Simulation summary

Task: estimate the r²SCAN result for Ca4NiAu (#26).
Answer: optical transmission window width above the lowest-energy plasmon 0.00 eV, spectral width of the hyperbolic region 0.00 eV, chroma 6, L* 82, red–green coordinate a* 3 and b* 6

Q: What does r²SCAN give for IrO3 (#63)?
A: The optical transmission window width above the lowest-energy plasmon is 0.00 eV, the spectral width of the hyperbolic region is 1.48 eV, the chroma is 7, the L* is 69, the red–green coordinate a* is 4 and the b* is -6.

Task: estimate the r²SCAN+rVV10 result for Ca3SnF4 (P4/mmm).
Answer: optical transmission window width above the lowest-energy plasmon 0.68 eV, spectral width of the hyperbolic region 2.09 eV, chroma 70, L* 76, red–green coordinate a* 0.00 and b* 70

Task: estimate the r²SCAN+rVV10 result for Li3Cu4S4 (#10).
Answer: optical transmission window width above the lowest-energy plasmon 0.00 eV, spectral width of the hyperbolic region 0.92 eV, chroma 5, L* 54, red–green coordinate a* -4 and b* -3

Q: What does r²SCAN give for Mg3B5C (P-62m)?
A: The optical transmission window width above the lowest-energy plasmon is 1.92 eV, the spectral width of the hyperbolic region is 0.00 eV, the chroma is 18, the L* is 64, the red–green coordinate a* is 17 and the b* is 7.

Task: estimate the r²SCAN result for Mg5Pd4As3 (#215).
Answer: optical transmission window width above the lowest-energy plasmon 0.00 eV, spectral width of the hyperbolic region 0.00 eV, chroma 37, L* 81, red–green coordinate a* -4 and b* 36

Q: What does r²SCAN give for ordered MgPd2Sn0.5Si0.5 (#123)?
A: The optical transmission window width above the lowest-energy plasmon is 0.00 eV, the spectral width of the hyperbolic region is 0.00 eV, the chroma is 31, the L* is 66, the red–green coordinate a* is 30 and the b* is 8.

Task: estimate the r²SCAN result for Lu2BN2 (Cmcm).
Answer: optical transmission window width above the lowest-energy plasmon 0.00 eV, spectral width of the hyperbolic region 0.97 eV, chroma 7, L* 57, red–green coordinate a* -1 and b* -7

Task: estimate the r²SCAN result for IrO2 (P-3m1).
Answer: optical transmission window width above the lowest-energy plasmon 0.00 eV, spectral width of the hyperbolic region 1.42 eV, chroma 27, L* 44, red–green coordinate a* 27 and b* -4

Task: estimate the r²SCAN result for AcB6 (#229).
Answer: optical transmission window width above the lowest-energy plasmon 0.00 eV, spectral width of the hyperbolic region 0.00 eV, chroma 12, L* 90, red–green coordinate a* -7 and b* 9

Q: What does r²SCAN give for Li2AuAl (F-43m)?
A: The optical transmission window width above the lowest-energy plasmon is 0.00 eV, the spectral width of the hyperbolic region is 0.00 eV, the chroma is 12, the L* is 95, the red–green coordinate a* is -4 and the b* is 12.

Task: estimate the r²SCAN+rVV10 result for Ti2CBr2 (#164).
Answer: optical transmission window width above the lowest-energy plasmon 0.00 eV, spectral width of the hyperbolic region 0.71 eV, chroma 9, L* 57, red–green coordinate a* 7 and b* 6

Task: estimate the r²SCAN+rVV10 result for Na5InS2 (#129).
Answer: optical transmission window width above the lowest-energy plasmon 0.37 eV, spectral width of the hyperbolic region 1.92 eV, chroma 42, L* 68, red–green coordinate a* 7 and b* 42

Q: What does r²SCAN+rVV10 give for LuCCl (#12)?
A: The optical transmission window width above the lowest-energy plasmon is 0.21 eV, the spectral width of the hyperbolic region is 2.40 eV, the chroma is 19, the L* is 66, the red–green coordinate a* is -5 and the b* is 19.

Task: estimate the r²SCAN result for SrMgSb2 (P4/nmm).
Answer: optical transmission window width above the lowest-energy plasmon 0.00 eV, spectral width of the hyperbolic region 1.40 eV, chroma 16, L* 55, red–green coordinate a* 1 and b* -16

Q: What does r²SCAN give for SrCuGe (#194)?
A: The optical transmission window width above the lowest-energy plasmon is 0.00 eV, the spectral width of the hyperbolic region is 0.65 eV, the chroma is 8, the L* is 84, the red–green coordinate a* is -5 and the b* is 7.